compound & symmetry & functional & result \\
\hline
CuY$_{2}$Ge$_{4}$ & Amm2 & DFT-r2SCAN & unit cell volume (Z = 2) 275.2 Å³ \\
AgTlSe2 & R3m & DFT-PBEsol & unit cell volume (hexagonal axes, 12 atoms) 339.8 Å³; volume per atom 28.31 Å³ \\
Al$_{2}$ZnC$_{2}$ & R-3m & DFT-r2SCAN & unit cell volume (hexagonal axes) 193.2 Å³; number of formula units Z 3; volume per atom 12.88 Å³ \\
MgSeO$_{3}$ & Pnma & DFT-r2SCAN & unit cell volume 227.6 Å³; number of formula units Z 4 \\
Hg$_{3}$Mg$_{3}$Se$_{5}$Te & P3m1 & SG4 & unit cell volume 341.5 Å³; number of formula units Z 1; volume per atom 28.46 Å³ \\
CdBiS2I & C2/m & MACE-MPA-0 (machine-learned potential) & unit cell volume (20 atoms) 568.1 Å³ \\
Ni$_{3}$EuCa$_{2}$Si$_{3}$ & P-62m & DFT-PBE & unit cell volume 176.6 Å³; number of atoms in the cell 9 \\
Sn$_{2}$Mn$_{3}$Cu$_{3}$Li$_{4}$O$_{16}$ & Cm & DFT-r2SCAN & unit cell volume 559.4 Å³; number of atoms in the cell 56; volume per atom 9.990 Å³ \\
NbCo$_{2}$Te$_{6}$ & C2/m & r2SCAN+rVV10 & unit cell volume 900.7 Å³; number of atoms in the cell 36 \\
La$_{3}$O$_{4}$Br & P4/mmm & SG4 & unit cell volume 154.9 Å³; number of formula units Z 1; volume per atom 19.37 Å³ \\
W3Se2 & I4/mmm & rVV10 & unit cell volume 186.3 Å³; number of formula units Z 2 \\
InSc$_{2}$Te & R3m & DFT-PBEsol & unit cell volume (hexagonal axes, Z = 3) 294.1 Å³ \\
Sn3GeS4 & R3 & r2SCANh & unit cell volume (hexagonal axes, 24 atoms) 641.3 Å³ \\
BaCaPt$_{3}$O$_{8}$ & R3m, No. 160 & DFT-PBE & unit cell volume (hexagonal axes) 584.5 Å³; number of atoms in the cell 39 \\
SnAuAg & I4mm & DFT-PBEsol & unit cell volume 115.6 Å³; number of formula units Z 2; volume per atom 19.27 Å³ \\
Ag4Si & Cmmm & DFT-r2SCAN & unit cell volume (10 atoms) 178.5 Å³ \\